Computed values

1. HgCu2GeTe3S (space group Cm), temperature: 300: HSE06 4ph share of the total scattering rate of heat-carrying phonons at 300 K (HSE06 phonon BTE) 21.0 %, thermal-conductivity-weighted median phonon mean free path at 300 K from HSE06 BTE calculations 67.2 nm